First-principles data

Calculations on non-crystalline (La2O3)0.61(Nb2O5)0.39 with r2SCAN+rVV10 (remark: a learned potential made the glass) yield a κ_min (Cahill-Pohl, 300 K) of 0.74 W/(m K), a Cahill-Pohl minimum thermal conductivity at high temperature of 0.80 W/(m K), a longitudinal wave velocity of 4.44 km s⁻¹ and a shear wave velocity of 2.21 km s⁻¹. With r2SCAN+rVV10, we obtain for non-crystalline (ZnO)0.622(SnO2)0.267(Ga2O3)0.111 (remark: a learned potential made the glass) a κ_min (Cahill-Pohl, 300 K) of 0.97 W/(m K), a Cahill-Pohl minimum thermal conductivity at high temperature of 1.1 W/(m K), a longitudinal wave velocity of 5.22 km s⁻¹ and a shear wave velocity of 2.64 km s⁻¹. Calculations on amorphous Hf31Zr29La21Nb19 oxide with r2SCAN+rVV10 (remark: a learned potential made the glass) yield a κ_min (Cahill-Pohl, 300 K) of 0.87 W/(m K), a Cahill-Pohl minimum thermal conductivity at high temperature of 0.97 W/(m K), a longitudinal wave velocity of 4.81 km s⁻¹ and a shear wave velocity of 2.53 km s⁻¹. Calculations on amorphous La41Al28Hf17Si14 oxide with r2SCAN+rVV10 (remark: a learned potential made the glass) yield a κ_min (Cahill-Pohl, 300 K) of 0.89 W/(m K), a Cahill-Pohl minimum thermal conductivity at high temperature of 0.99 W/(m K), a longitudinal wave velocity of 5.03 km s⁻¹ and a shear wave velocity of 2.62 km s⁻¹. Calculations on non-crystalline Ge5Si14Se81 (at.%) with r2SCAN+rVV10 (remark: a learned potential made the glass; its conductivities tend to be high) yield a κ_min (Cahill-Pohl, 300 K) of 0.24 W/(m K), a Cahill-Pohl minimum thermal conductivity at high temperature of 0.24 W/(m K), a longitudinal wave velocity of 2.06 km s⁻¹ and a shear wave velocity of 1.10 km s⁻¹. With r2SCAN+rVV10, we obtain for non-crystalline P5Te49Se46 (at.%) (remark: a learned potential made the glass; its conductivities tend to be high) a κ_min (Cahill-Pohl, 300 K) of 0.23 W/(m K), a Cahill-Pohl minimum thermal conductivity at high temperature of 0.24 W/(m K), a longitudinal wave velocity of 2.12 km s⁻¹ and a shear wave velocity of 1.12 km s⁻¹. Calculations on non-crystalline As45Te55 (at.%) with r2SCAN+rVV10 (remark: a learned potential made the glass; its conductivities tend to be high) yield a κ_min (Cahill-Pohl, 300 K) of 0.25 W/(m K), a Cahill-Pohl minimum thermal conductivity at high temperature of 0.25 W/(m K), a longitudinal wave velocity of 2.22 km s⁻¹ and a shear wave velocity of 1.17 km s⁻¹. With r2SCAN+rVV10, we obtain for amorphous Si89Ca11 oxynitride with 59% N (remark: a learned potential made the glass) a κ_min (Cahill-Pohl, 300 K) of 1.4 W/(m K), a Cahill-Pohl minimum thermal conductivity at high temperature of 1.9 W/(m K), a longitudinal wave velocity of 8.28 km s⁻¹ and a shear wave velocity of 4.79 km s⁻¹. Calculations on non-crystalline (SnO2)0.517(SiO2)0.333(Ga2O3)0.149 with r2SCAN+rVV10 (remark: a learned potential made the glass) yield a κ_min (Cahill-Pohl, 300 K) of 0.94 W/(m K), a Cahill-Pohl minimum thermal conductivity at high temperature of 1.0 W/(m K), a longitudinal wave velocity of 4.98 km s⁻¹ and a shear wave velocity of 2.75 km s⁻¹. Calculations on non-crystalline Ga23Sb7Te70 (at.%) with r2SCAN+rVV10 (remark: a learned potential made the glass; its conductivities tend to be high) yield a κ_min (Cahill-Pohl, 300 K) of 0.26 W/(m K), a Cahill-Pohl minimum thermal conductivity at high temperature of 0.27 W/(m K), a longitudinal wave velocity of 2.40 km s⁻¹ and a shear wave velocity of 1.32 km s⁻¹. With r2SCAN+rVV10, we obtain for amorphous Ga50Zn27In23 oxide (remark: a learned potential made the glass) a κ_min (Cahill-Pohl, 300 K) of 0.96 W/(m K), a Cahill-Pohl minimum thermal conductivity at high temperature of 1.1 W/(m K), a longitudinal wave velocity of 5.07 km s⁻¹ and a shear wave velocity of 2.63 km s⁻¹. With r2SCAN+rVV10, we obtain for amorphous Hf90La10 oxide (remark: a learned potential made the glass) a κ_min (Cahill-Pohl, 300 K) of 0.88 W/(m K), a Cahill-Pohl minimum thermal conductivity at high temperature of 0.97 W/(m K), a longitudinal wave velocity of 4.68 km s⁻¹ and a shear wave velocity of 2.40 km s⁻¹. With r2SCAN+rVV10, we obtain for amorphous Hf50Zr34Al16 oxynitride with 23% N (remark: a learned potential made the glass) a κ_min (Cahill-Pohl, 300 K) of 1.0 W/(m K), a Cahill-Pohl minimum thermal conductivity at high temperature of 1.2 W/(m K), a longitudinal wave velocity of 5.49 km s⁻¹ and a shear wave velocity of 2.81 km s⁻¹. Calculations on amorphous Sn51Zn49 oxide with r2SCAN+rVV10 (remark: a learned potential made the glass) yield a κ_min (Cahill-Pohl, 300 K) of 0.98 W/(m K), a Cahill-Pohl minimum thermal conductivity at high temperature of 1.1 W/(m K), a longitudinal wave velocity of 5.29 km s⁻¹ and a shear wave velocity of 2.68 km s⁻¹. Calculations on non-crystalline Ge34Si35Te31 (at.%) with r2SCAN+rVV10 (remark: a learned potential made the glass; its conductivities tend to be high) yield a κ_min (Cahill-Pohl, 300 K) of 0.46 W/(m K), a Cahill-Pohl minimum thermal conductivity at high temperature of 0.48 W/(m K), a longitudinal wave velocity of 3.63 km s⁻¹ and a shear wave velocity of 2.11 km s⁻¹. Calculations on non-crystalline (Nb2O5)0.386(Ta2O5)0.129(TiO2)0.182(TeO2)0.303 with r2SCAN+rVV10 (remark: a learned potential made the glass) yield a κ_min (Cahill-Pohl, 300 K) of 0.80 W/(m K), a Cahill-Pohl minimum thermal conductivity at high temperature of 0.86 W/(m K), a longitudinal wave velocity of 4.31 km s⁻¹ and a shear wave velocity of 2.40 km s⁻¹. With r2SCAN+rVV10, we obtain for non-crystalline Ge32As13Se55 (at.%) (remark: a learned potential made the glass; its conductivities tend to be high) a κ_min (Cahill-Pohl, 300 K) of 0.30 W/(m K), a Cahill-Pohl minimum thermal conductivity at high temperature of 0.31 W/(m K), a longitudinal wave velocity of 2.43 km s⁻¹ and a shear wave velocity of 1.34 km s⁻¹. Calculations on non-crystalline Ge23Sb29Se24S24 (at.%) with r2SCAN+rVV10 (remark: a learned potential made the glass; its conductivities tend to be high) yield a κ_min (Cahill-Pohl, 300 K) of 0.32 W/(m K), a Cahill-Pohl minimum thermal conductivity at high temperature of 0.32 W/(m K), a longitudinal wave velocity of 2.58 km s⁻¹ and a shear wave velocity of 1.40 km s⁻¹. Calculations on non-crystalline Si0.78La0.22O1.47N0.28 with r2SCAN+rVV10 (remark: a learned potential made the glass) yield a κ_min (Cahill-Pohl, 300 K) of 1.0 W/(m K), a Cahill-Pohl minimum thermal conductivity at high temperature of 1.1 W/(m K), a longitudinal wave velocity of 5.58 km s⁻¹ and a shear wave velocity of 3.11 km s⁻¹. With r2SCAN+rVV10, we obtain for non-crystalline HfO2-ZrO2 (molar ratio 53:47) (remark: a learned potential made the glass) a κ_min (Cahill-Pohl, 300 K) of 0.98 W/(m K), a Cahill-Pohl minimum thermal conductivity at high temperature of 1.1 W/(m K), a longitudinal wave velocity of 5.27 km s⁻¹ and a shear wave velocity of 2.67 km s⁻¹. With r2SCAN+rVV10, we obtain for non-crystalline (SiO2)0.667(La2O3)0.26(P2O5)0.073 (remark: a learned potential made the glass) a κ_min (Cahill-Pohl, 300 K) of 0.86 W/(m K), a Cahill-Pohl minimum thermal conductivity at high temperature of 0.95 W/(m K), a longitudinal wave velocity of 4.79 km s⁻¹ and a shear wave velocity of 2.60 km s⁻¹. Calculations on non-crystalline (HfO2)0.832(Al2O3)0.081(ZrO2)0.086 with r2SCAN+rVV10 (remark: a learned potential made the glass) yield a κ_min (Cahill-Pohl, 300 K) of 0.94 W/(m K), a Cahill-Pohl minimum thermal conductivity at high temperature of 1.0 W/(m K), a longitudinal wave velocity of 4.81 km s⁻¹ and a shear wave velocity of 2.55 km s⁻¹. Calculations on amorphous Ga27Si19Sb8Te46 with r2SCAN+rVV10 (remark: a learned potential made the glass; its conductivities tend to be high) yield a κ_min (Cahill-Pohl, 300 K) of 0.35 W/(m K), a Cahill-Pohl minimum thermal conductivity at high temperature of 0.36 W/(m K), a longitudinal wave velocity of 2.93 km s⁻¹ and a shear wave velocity of 1.68 km s⁻¹. With r2SCAN+rVV10, we obtain for non-crystalline Sb40Te26Se34 (at.%) (remark: a learned potential made the glass; its conductivities tend to be high) a κ_min (Cahill-Pohl, 300 K) of 0.24 W/(m K), a Cahill-Pohl minimum thermal conductivity at high temperature of 0.24 W/(m K), a longitudinal wave velocity of 2.19 km s⁻¹ and a shear wave velocity of 1.15 km s⁻¹.